DFT results

gamma-silicon nitride
functional: DFT-r2SCAN
mean phonon frequency (Si): 502 cm-1
mean phonon frequency (N): 693 cm-1

SrMo6S8 [R-3]
functional: DFT-r2SCAN
mean phonon frequency (Sr): 90 cm-1
mean phonon frequency (Mo): 208 cm-1
mean phonon frequency (S): 262 cm-1

LaY$_2$In$_3$Te$_6$ (lanthanum yttrium indium telluride) [C2/m, no. 12]
functional: r2SCAN+rVV10
mean phonon frequency: 88 cm-1
Debye temperature of the mean phonon frequency: 168 K
widest phonon gap: 0 cm-1
zero point energy: 16.3 meV/atom
isochoric specific heat at 298 K: 0.206 J/(g K)

Ba$_3$Ta$_6$Si$_4$O$_{26}$ [P$\bar{6}$2m, no. 189]
functional: DFT-r2SCAN
mean phonon frequency (Ba): 93 cm-1
mean phonon frequency (Ta): 182 cm-1
mean phonon frequency (Si): 609 cm-1
mean phonon frequency (O): 464 cm-1

BaCuTe$_2$O$_7$ [Ama2, no. 40]
functional: DFT-r2SCAN
mean phonon frequency (Ba): 97 cm-1
mean phonon frequency (Cu): 210 cm-1
mean phonon frequency (Te): 216 cm-1
mean phonon frequency (O): 434 cm-1

CdZnS2 [Cm]
functional: DFT-r2SCAN
mean phonon frequency (Cd): 101 cm-1
mean phonon frequency (Zn): 145 cm-1
mean phonon frequency (S): 260 cm-1

YMn₃B₄O₁₂ [R3]
functional: r2SCAN+U
mean phonon frequency (Y): 172 cm-1
mean phonon frequency (Mn): 278 cm-1
mean phonon frequency (B): 887 cm-1
mean phonon frequency (O): 501 cm-1

Ti$_4$NbC$_4$ (titanium niobium carbide) [I4/m, no. 87]
functional: DFT-r2SCAN
mean phonon frequency (Ti): 298 cm-1
mean phonon frequency (Nb): 188 cm-1
mean phonon frequency (C): 582 cm-1

MgSO4 [Pnma]
functional: DFT-r2SCAN
mean phonon frequency (Mg): 287 cm-1
mean phonon frequency (S): 705 cm-1
mean phonon frequency (O): 534 cm-1

Ge3P4 [P-43m]
functional: DFT-r2SCAN
mean phonon frequency (Ge): 188 cm-1
mean phonon frequency (P): 280 cm-1

lanthanum calcium borate [C2, no. 5]
functional: DFT-r2SCAN
mean phonon frequency (Ca): 222 cm-1
mean phonon frequency (La): 133 cm-1
mean phonon frequency (B): 885 cm-1
mean phonon frequency (O): 570 cm-1

neodymium sesquitelluride [Pnma, no. 62]
functional: r2SCAN+rVV10
mean phonon frequency (Nd): 101 cm-1
mean phonon frequency (Te): 102 cm-1

SnGeS3 [P21/c]
functional: r2SCAN+rVV10
mean phonon frequency (Sn): 81 cm-1
mean phonon frequency (Ge): 207 cm-1
mean phonon frequency (S): 235 cm-1

TlV$_3$O$_8$ (thallium vanadium oxide) [P2$_1$/m, no. 11]
functional: DFT-r2SCAN
mean phonon frequency (Tl): 37 cm-1
mean phonon frequency (V): 363 cm-1
mean phonon frequency (O): 444 cm-1

Fe$_2$O$_2$(TeO$_3$) [P2$_1$/c, no. 14]
functional: r2SCAN+U
mean phonon frequency (Fe): 245 cm-1
mean phonon frequency (Te): 181 cm-1
mean phonon frequency (O): 427 cm-1

Aurivillius-phase calcium bismuth tantalate [Cmc2$_1$, no. 36]
functional: DFT-r2SCAN
mean phonon frequency (Ca): 219 cm-1
mean phonon frequency (Bi): 101 cm-1
mean phonon frequency (Ta): 181 cm-1
mean phonon frequency (O): 416 cm-1

K$_2$ZnSi$_2$O$_6$ [C222$_1$, no. 20]
functional: DFT-r2SCAN
mean phonon frequency (K): 120 cm-1
mean phonon frequency (Zn): 195 cm-1
mean phonon frequency (Si): 587 cm-1
mean phonon frequency (O): 488 cm-1